Simulation summary

Task: estimate the r2SCAN result for Ti4AgIn5 (space group No. 123).
Answer: heat of formation -0.21 eV/atom

Q: What does r2SCAN give for Ac2MgTiS6 (space group No. 12)?
A: The heat of formation is -2.03 eV/atom.

Q: What does r2SCAN+rVV10 give for Sn2Ge3Se5 (space group No. 166)?
A: The heat of formation is -0.26 eV/atom.

Task: estimate the PBEsol result for Co2CuAl3 (space group Cmmm).
Answer: heat of formation -0.48 eV/atom

Q: What does PET-OMat-S+D3(BJ) (machine-learned potential) give for Li2AcBSe3S (space group No. 8)?
A: The heat of formation is -1.24 eV/atom.

Task: estimate the r2SCAN result for Zn3In2N4 (space group No. 166).
Answer: heat of formation -0.02 eV/atom

Q: What does r2SCAN+U+rVV10 give for SrPb2CrCl8 (space group No. 10)?
A: The heat of formation is -1.66 eV/atom.

Q: What does r2SCAN+U give for La3Al2MoO9 (space group P-3m1)?
A: The heat of formation is -3.38 eV/atom.

Q: What does r2SCAN give for Mn3Ni2Si (space group No. 227)?
A: The heat of formation is -0.41 eV/atom.

Q: What does r2SCAN give for MnNiIrPt (space group No. 47)?
A: The heat of formation is -0.29 eV/atom.

Task: estimate the r2SCAN result for Sr2Rh4ZnGe3 (space group P-4m2).
Answer: heat of formation -0.73 eV/atom

Q: What does r2SCAN give for Nb4V2In3C3 (space group No. 15)?
A: The heat of formation is -0.47 eV/atom.

Q: What does r2SCAN give for La3Mg2SbO9 (space group No. 14)?
A: The heat of formation is -3.11 eV/atom.

Q: What does r2SCAN give for SrPdAl5 (space group No. 123)?
A: The heat of formation is -0.30 eV/atom.

Task: estimate the r2SCAN result for B4P2AsSb (space group Pmm2).
Answer: heat of formation -0.10 eV/atom

Task: estimate the vdW-DF-cx result for Cd2InBiO6 (space group R3).
Answer: heat of formation -1.23 eV/atom

Task: estimate the r2SCAN result for MnInO(AsO4) (space group No. 15).
Answer: heat of formation -1.68 eV/atom

Task: estimate the BEEF-vdW result for SrRhSb (space group No. 194).
Answer: heat of formation -0.70 eV/atom

Q: What does r2SCAN give for UPu2S4 (space group Pbam)?
A: The heat of formation is -2.03 eV/atom.

Task: estimate the r2SCAN+rVV10 result for Hg2GeI6 (space group No. 12).
Answer: heat of formation -0.29 eV/atom

Task: estimate the r2SCAN+rVV10 result for AgAuGa2Se4 (space group No. 82).
Answer: heat of formation -0.43 eV/atom

Task: estimate the SevenNet-0 (machine-learned potential) result for Gd3ScO (space group No. 221) (remark: not the ground state).
Answer: heat of formation -1.20 eV/atom

Q: What does HSE06 give for LiCu3H4 (space group No. 62)?
A: The heat of formation is -0.08 eV/atom.

Task: estimate the MS-B86bl result for AgCu8 (space group No. 148) (remark: doubtful: it includes the strain energy of another functional's geometry).
Answer: heat of formation 0.05 eV/atom